Simulation summary

TiAs2S6 in R3, -1.5% biaxial strain in the (0001) plane; rVV10; lowest optical phonon at the zone centre (negative if imaginary): 85.81 cm⁻¹
SbTm3 in #86; r2SCAN+rVV10; mean Bader charge (Tm): 0.73 e; mean Bader charge (Sb): -2.18 e
Cu2InO4Sc in #164; r2SCAN; nearest neighbours (Cu–O): 1.82 Å; nearest neighbours (Sc–O): 2.13 Å; nearest neighbours (In–O): 2.17 Å
Ac2Rh in R-3m; r2SCAN+rVV10; reflectance (450 nm): 52 %; reflectance (550 nm): 46 %; reflectance (633 nm): 54 %; reflectance (650 nm): 54 %
Sb2SeBr4 in P1, (10-2) surface; r2SCAN+rVV10; surface energy: 0.2 J/m2
AlCo2Sn2 in #164; BLYP; density of states within about 0.2 eV of the Fermi level: 0.487 states/eV per atom
Pt3Mn4 in R3, at 15 GPa; r2SCAN (remark: not the ground state; doubtful); volume: 14 Å³/atom
Ag2Se2Sr in #164; HSE06 with spin–orbit coupling; undoped Seebeck coefficient (a, 900 K): -570 μV/K; undoped Seebeck coefficient (c, 900 K): -501 μV/K